Computed values

* GeTe₂Se₂S₆O₁₈F₆ (space group P-1, triclinic): r²SCAN+D4 ΔHf -1.37 eV per atom
* CsRbSiO3 (space group C2/m): r²SCAN shifted to the HSE06 gap refractive index n (λ → ∞) 1.62, optical dielectric constant 2.62, real part of the complex refractive index at 589 nm 1.63, Δn (long-wavelength limit) 0.019, Δn(589 nm) 0.020, Abbe number Vd 61